Calculated properties

Compound, Symmetry, Method, Result
MgAlNO, Pmc21, LDA, average electron effective mass 0.31 m₀
orthorhombic CuGd2RbS4, Cmcm, r2SCAN, one-dimensional rms displacement of Rb atoms at 0 K 0.050 Å; one-dimensional rms displacement of Gd atoms at 0 K 0.035 Å; one-dimensional rms displacement of Cu atoms at 0 K 0.051 Å; one-dimensional rms displacement of S atoms at 0 K 0.052 Å